DFT results

[r2SCAN+rVV10] a-Ge3N4 on top of Ge(001), slab 2 of 3 (remark: an idealized interface; not checked against measurements): clamped-ion inverse interface capacitance = 0.9 m²/F, extra SiO₂-equivalent thickness with electronic screening only = 0.3 Å
[PBEsol+D3(BJ)] Ag2HgS2Se2Si (C2) (remark: doubtful: the gap is so narrow that the bands may be inverted): conduction-band effective mass = 0.12 m0
[r2SCAN+rVV10] C7H2NBr3 (P21/m): conduction-band effective mass = 2.70 m0
[HSE06] I5In4Tl (R-3m): computed minimum vertical gap between the valence and conduction bands = 1.68 eV, bandgap calculated with spin–orbit coupling (SOC) = 1.58 eV, computed direct gap E_g,dir with spin-orbit coupling included = 1.58 eV
[r2SCAN] (103) C2MoTh surface (Pnma): E_vac − E_F = 3.34 eV
[HSE06] tetragonal perovskite barium metatitanate, Mo(Ba) (remark: By its imaginary polar vibration the perfect crystal would distort at 0 K, and these numbers are for the undistorted form): ZPL energy for hole capture by the +3 charge state = 1.77 eV, reorganization energy for hole capture by the q = +3 defect = 0.85 eV, average phonon energy for hole capture in charge state +3 = 74 meV, lower bound on the HR factor for hole capture at charge +3 = 11.6, classical hole capture barrier (q = +3) = 0.25 eV, luminescence peak if a centre of charge +3 captures a hole radiatively = 0.92 eV
[r2SCAN] F10FrLu3 (P3m1): ΔE_hull = 0.0 meV per atom, density ρ = 6.61 g/cc, formation energy E_f calculated with spin–orbit coupling (SOC) = -4.185 eV/atom
[r2SCAN+rVV10] orthorhombic CsS(010) on top of cubic Si(111): smallest cross-interface atomic separation = 2.23 Å
[r2SCAN+rVV10] S4Sn3 (R-3m): interband imaginary permittivity ε″ at 0.5 eV = 49, interband imaginary permittivity ε″ at 0.75 eV = 31, interband imaginary permittivity ε″ at 1 eV = 15, interband imaginary permittivity ε″ at 1.25 eV = 8.3, interband imaginary permittivity ε″ at 1.5 eV = 4.3, interband imaginary permittivity ε″ at 2 eV = 1.7
[r2SCAN+rVV10] As3GeLa8Se4 (R-3m): absorption cross section per unit volume of a small sphere in water from 400 to 700 nm = 11 μm²/μm³, absorption cross section per unit volume of a small sphere in water from 700 to 1350 nm = 16 μm²/μm³
[r2SCAN] As2Ce2O2OsRh (P-4m2): average Bader charge of Ce = 2.01 e, average Bader charge of Os = -0.34 e, average Bader charge of Rh = -0.33 e, average Bader charge of As = -0.35 e, average Bader charge of O = -1.32 e
[r2SCAN] IrN3Sr3 (P6_3/m): D(E_F) = 0.47 per eV per atom
[r2SCAN+rVV10 shifted to the HSE06 gap] CuIP4Se3 (Cmce): computed onset energy in excess of the band gap E_g = 0.45 eV, direct absorption edge (α = 10 μm⁻¹) = 3.10 eV, α at 589 nm (direct transitions only) = 0.32 per μm, ideal PCE at 0.5 μm absorber thickness (direct transitions only) = 16.2 %
[r2SCAN] BiCuO3 (Pnma): temperature derivative of thermal pressure in the a direction at 300 K = 1.1 MPa/K, thermal pressure coefficient along the b axis at 300 K = 1.2 MPa/K, temperature derivative of thermal pressure in the c direction at 300 K = 0.53 MPa/K
[r2SCAN] Ga5As3Se3 (Pmm2): lowest optical phonon frequency at Γ (imaginary shown as negative) = 46.89 cm⁻¹, isotropic average of the lattice thermal conductivity tensor at 300 K = 10.13 W m⁻¹ K⁻¹, mean phonon thermal conductivity κ_ph at 300 K, excluding phonon-isotope scattering = 10.43 W m⁻¹ K⁻¹
[B3LYP] ErRbS2 (R-3m): largest on-site spin moment = 2.954 Bohr magnetons